crystal, space group, theory, result
TaMnIrGa, F-43m, r²SCAN with spin–orbit coupling, valence split off energy 0.039 eV; valence spin splitting 0.00 meV; conduction spin splitting 0.00 meV
La₅As₄N, I4, r²SCAN with spin–orbit coupling, valence split off energy 0.23 eV; valence spin splitting 0.00 meV; valence spin splitting coefficient α 0.06 eV Å; conduction spin splitting 0.00 meV; conduction spin splitting coefficient α 0.07 eV Å
Sr₂ClF₃, P-3m1, r²SCAN with spin–orbit coupling, valence split off energy 0.12 eV; valence spin splitting 0.00 meV; valence spin splitting coefficient α 0.00 eV Å; conduction spin splitting 0.00 meV; conduction spin splitting coefficient α 0.00 eV Å
ordered CaTe₀.₂₅Se₀.₇₅, P2/c, r²SCAN with spin–orbit coupling, valence split off energy 0.58 eV; valence spin splitting 0.00 meV; valence spin splitting coefficient α 0.00 eV Å; conduction spin splitting 0.00 meV; conduction spin splitting coefficient α 0.00 eV Å